Calculated properties

Q: What does r²SCAN give for rhombohedral Ba₆Lu₂W₃O₁₈ (R-3m, #166)?
A: The isochoric specific heat at 298 K is 0.292 J/(g K).

Task: estimate the r2SCAN+U result for tetragonal Cs₃MnF₇ (P4/mbm, #127).
Answer: isochoric specific heat at 298 K 0.407 J/(g K)

Q: What does r²SCAN give for Sc2VO4(AsO4) (I-4m2)?
A: The isochoric specific heat at 298 K is 0.631 J/(g K).

Task: estimate the r²SCAN result for Hf7TiO16 (P1).
Answer: isochoric specific heat at 298 K 0.290 J/(g K)

Task: estimate the r2SCAN+U result for Sc2AlMoO6 (R3).
Answer: isochoric specific heat at 298 K 0.595 J/(g K)

Q: What does r2SCAN+rVV10 give for BaSrMgBi2 (Cmc21)?
A: The isochoric specific heat at 298 K is 0.182 J/(g K).

Task: estimate the r²SCAN result for LiInSi₂O₆ clinopyroxene.
Answer: isochoric specific heat at 298 K 0.601 J/(g K)

Task: estimate the r²SCAN result for trigonal Cs₂LiGaF₆ (P-3m1, #164).
Answer: isochoric specific heat at 298 K 0.475 J/(g K)